Simulation summary

crystal  space group  functional  result
Ni2Pd6Ag  P-6m2  r2SCAN  volume 14.6 Å³/atom
Pr3ReO7  Cmcm  r2SCAN  mean atoms-in-molecules (AIM) charge on Pr 2.23 e; mean atoms-in-molecules (AIM) charge on Re 2.55 e; mean atoms-in-molecules (AIM) charge on O -1.32 e